First-principles data

Task: estimate the r²SCAN+rVV10 result for SmTlS<sub>2</sub> [R-3m, rhombohedral].
Answer: incompressibility 51 GPa

Q: What does HSE06 give for Lu<sub>3</sub>O [P6<sub>3</sub>/mcm, hexagonal]?
A: The wavenumber of the lowest-lying optical phonon at the Brillouin zone centre (negative if imaginary) is 81.58 cm⁻¹.

Q: What does r2SCAN give for Zn<sub>4</sub>TaHf [F-43m, cubic]?
A: The calculated band gap E<sub>g</sub> is 0.00 eV.

Q: What does r²SCAN+rVV10 give for UAc<sub>3</sub>K<sub>4</sub>S<sub>8</sub> [R-3m, rhombohedral]?
A: The m<sub>e</sub>* in the ab plane is 0.57 m0 and the effective mass of electrons along the crystallographic c axis is 0.82 m0.

Task: estimate the r²SCAN with HSE06 band edges result for aluminum on the zirconium site in zirconium tungstate [P2<sub>1</sub>3, cubic] (remark: further charges may be stable).
Answer: N<sub>unpaired</sub> (q = 0) 1 and N<sub>unpaired</sub> (q = -1) 0.00

Q: What does r2SCAN give for Ho2MnSi2 [C2/m]?
A: The ρ is 7.42 g cm⁻³, the energy above the convex hull of competing phases is -8 meV atom⁻¹ and the total density of states (TDOS) at E<sub>F</sub> is 0.15 per eV per atom.

Task: estimate the r²SCAN+rVV10 with HSE06 band edges result for Sb on Sn's site in SnSiSe3 [P21/c] (remark: further charges may be stable).
Answer: full width at half maximum of the emission band at room temperature for hole capture at charge -1 0.49 eV

Q: What does r2SCAN give for MoCu<sub>3</sub>La<sub>4</sub>O<sub>12</sub> [P2<sub>1</sub>/m, monoclinic]?
A: The E<sub>f</sub> is -2.57 eV per atom.